r2SCAN shifted to the HSE06 gap gives Sm3(BO3)S3 (P-1) (remark: 4f levels left out) a calculated absorption edge offset above Eg of 0.55 eV, an optical absorption edge at 10 μm⁻¹ (direct transitions only) of 4.17 eV, a direct absorption coefficient at 589 nm of 0.00 per μm and a limiting efficiency of a 0.5-micrometre-thick solar cell based on the direct absorption spectrum of 6.0 %.
r2SCAN shifted to the HSE06 gap + spin-orbit coupling predicts that AgBiSnS3 (P21/m) has a calculated absorption edge offset above Eg of 0.05 eV, an optical absorption edge at 10 μm⁻¹ (direct transitions only) of 1.73 eV, a direct absorption coefficient at 589 nm of 28 per μm and a limiting efficiency of a 0.5-micrometre-thick solar cell based on the direct absorption spectrum of 31.4 %.